Calculated properties

crystal & symmetry & theory & result \\
\hline
BiAlSe3 & Ama2 & an optimally tuned hybrid (PBE-based, with a spin-orbit correction) & calculated optimally tuned hybrid-functional separation between the lowest direct gap and the fundamental gap 0.27 eV \\
InGa3N4 & P-43m & an optimally tuned hybrid (PBE-based, with a spin-orbit correction) & calculated optimally tuned hybrid-functional separation between the lowest direct gap and the fundamental gap 0.00 eV \\
LaZn3As3 & Pnma & an optimally tuned hybrid (PBE-based, with a spin-orbit correction) & calculated optimally tuned hybrid-functional separation between the lowest direct gap and the fundamental gap 0.15 eV \\
RbSbF6 & R-3 & an optimally tuned hybrid (PBE-based, with a spin-orbit correction) & calculated optimally tuned hybrid-functional separation between the lowest direct gap and the fundamental gap 0.08 eV \\
K2AuAsS4 & P21/m & an optimally tuned hybrid (PBE-based, with a spin-orbit correction) & calculated optimally tuned hybrid-functional separation between the lowest direct gap and the fundamental gap 0.00 eV \\
zircon-type ScVO4 & I41/amd & an optimally tuned hybrid (PBE-based) & calculated optimally tuned hybrid-functional separation between the lowest direct gap and the fundamental gap 0.00 eV; optimally tuned short-range exact-exchange fraction 21.4 %; second central moment of the Wannier function used in the tuning procedure 1.10 Å² \\